ordered CdSe0.5S0.5 [P3m1, no. 156] was studied in hybrid DFT (HSE06), where its volume of the unit cell equals 108.7 Å³ and its number of atoms in the cell equals 4.

Within rSCAN, LaScRu [P4/nmm] is found to have a volume of the unit cell of 140.5 Å³ and a number of atoms in the cell of 6.

Within DFT (PBE), Ge3Si [P3m1, no. 156] is found to have a volume of the unit cell of 91.81 Å³ and a number of formula units Z of 1.

Within RPBE, Ba2O6PbSn [Fm-3m, no. 225] is found to have a volume of the unit cell (Z = 4) of 636.2 Å³ and a volume per atom of 15.91 Å³.